First-principles data

r2SCAN meta-GGA gives an YPt3 contact to 6H-SiC (000-1) a γ_int of 0.95 J m-2.
r2SCAN meta-GGA predicts that scheelite O4ScV ((110) in-plane biaxial strain of +2%) has an E_strained − E_unstrained of 4.312 meV/atom and a mean in-plane stress σ_∥ (positive = tensile) of 3.261 GPa.